Computed values

Compound; Symmetry; System; Functional; Result; experimental value
CF4; Cmc2_1; pressurized to 3 GPa; HSE06+D3; "cell parameter a 6.918 Å; cell parameter along the b axis 7.342 Å; cell parameter along the c axis 4.344 Å; density 2.649 g/cm^3; average distance from each atom to its closest neighbor 1.322 Å; minimum distance from C to its nearest neighbors 1.320 Å"; -
barium titanium oxide BaTi4O9; Pmmn; 300 K; r2SCAN; "lattice thermal conductivity κ_L 2.4 W/m-K; isotopically pure lattice thermal conductivity 2.4 W/m-K; lattice thermal conductivity at a crystallite size of 100 nm 2.2 W/m-K; lattice heat diffusivity 0.95 mm²/s; volumetric heat capacity at constant volume 2.52 MJ/(m³ K); heat-capacity-weighted anharmonic linewidth (% of frequency) 4.0"; thermal conductivity 0.02 W/(cm K) (ceramic, 298 K)
barium platinum titanium oxide Ba6PtTi5O18; P3m1; -; r2SCAN; "effective mass of electrons in the (001) plane 3.4 m0; effective electron mass in the c direction 20 m0"; -
O4RbSe; P-1; fixed KSeO4 cell; r2SCAN; theoretical bandgap energy 4.21 eV; -